[MACE-MPA-0+D3(BJ) (machine-learned potential)] SnZrHfS2Se4 [Cm]: volume of the conventional unit cell (36 atoms) = 853.5 Å³, volume per atom = 23.71 Å³
[HSE] PbSb2O6-type manganese antimonate: unit cell volume = 110.0 Å³, number of formula units Z = 1
[PET-OMat-S (machine-learned potential)] MnP-type NiSi [Pnma]: volume of the conventional unit cell = 96.94 Å³, number of atoms in the cell = 8
[r²SCAN+rVV10] In2PbI8 [C2/m]: unit cell volume = 969.5 Å³, number of atoms in the cell = 22
[GGA-PBEsol] SnGeO4 [P-421m]: unit cell volume (12 atoms) = 129.4 Å³
[GGA-PBEsol] Ni3CuSr2P4 [P-4m2]: cell volume V (Z = 1) = 152.3 Å³, volume per atom = 15.23 Å³
[PET-OMat-S (machine-learned potential)] MoGeSi [P4/mmm]: cell volume V = 86.59 Å³, number of formula units Z = 2
[PET-OMat-S (machine-learned potential)] CoNiGe2 [P21/m]: unit cell volume (8 atoms) = 104.7 Å³, volume per atom = 13.09 Å³